Calculated properties

Within r²SCAN+rVV10, C2H2CdClN3 [C2/c] is found to have a mean Bader basin volume (Cd) of 15.7 Å³, a mean Bader basin volume (C) of 11.0 Å³, a mean Bader basin volume (N) of 11.6 Å³, a mean Bader basin volume (H) of 5.6 Å³ and a mean Bader basin volume (Cl) of 31.1 Å³.
Within r²SCAN+rVV10, a-Si<sub>0.9</sub>B<sub>0.1</sub>O<sub>0.466</sub>N<sub>0.99</sub> (remark: a learned potential made the glass) is found to have a longitudinal speed of sound of 9.13 km/s and a transverse speed of sound of 5.32 km/s.
B<sub>2</sub>Co<sub>5</sub>GaMg<sub>2</sub> [P4/mbm] was studied in r2SCAN, where its permittivity at 633 nm (ε1) equals -0.13 and its permittivity at 633 nm (ε2) equals 16.
Within r2SCAN, F<sub>6</sub>In<sub>2</sub>Ti [P-3m1] (+0.8% strain applied along the [1-100] axis) is found to have a volume of 16.0 Å³ per atom.
Within HSE06+D3(BJ), C26H12F6N2S4 [P-1] is found to have a theoretical smallest direct gap of 2.094 eV and a hole mass (harmonic mean over directions) of 5.547 m_e.
BaGe<sub>4</sub>Ir<sub>4</sub>La [P4/mmm] was studied in r2SCAN, where its colour CIELAB (L*) equals 70, its colour CIELAB (a*) equals 3, its colour CIELAB (b*) equals -3 and its colour CIELAB (C*) equals 4.
Within r²SCAN+rVV10 with HSE06 band edges, Mo (110) (Im-3m)/BaTiO<sub>3</sub> (100) (P4mm) (remark: this method failed a lab check: a barrier's change between two metals on one substrate) is found to have an electron barrier of 0.203 eV and a hole barrier of 3.08 eV.
Ba<sub>4</sub>Nb<sub>14</sub>O<sub>23</sub> [Cmmm] was studied in r2SCAN (remark: has imaginary modes; without LO-TO splitting), where its top optical phonon equals 639 cm⁻¹.